Computed values

- NbPtCuAl (space group #216): r2SCAN unit cell volume (Z = 4) 240.2 Å³, volume per atom 15.01 Å³
- LaRuGe₂ (space group #11): r2SCAN unit cell volume 165.4 Å³, number of atoms in the cell 8
- Ba₂PdGe (space group #11): r2SCAN unit cell volume 258.0 Å³, number of formula units Z 2, volume per atom 32.25 Å³
- SrYAlGa3 (space group R3m): r2SCAN+D3(BJ) unit cell volume (hexagonal axes) 369.1 Å³, number of formula units Z 3